First-principles data

Compound & Space group & Theory & Static dielectric constant κ \\
\hline
bixbyite indium oxide & - & r²SCAN & 11 \\
NaCl-type terbium nitride & - & r²SCAN & 179 \\
Cs$_{2}$CdCl$_{2}$Br$_{2}$ & I4/mmm, no. 139 & PBEsol & 8 \\
Mg$_{4}$BeSi$_{10}$O$_{25}$ & P2/c, no. 13 & r²SCAN & 4 \\